Task: estimate the hybrid DFT (HSE06) result for Ag9Cu (space group P2/m).
Answer: volume of the conventional unit cell (10 atoms) 171.9 Å³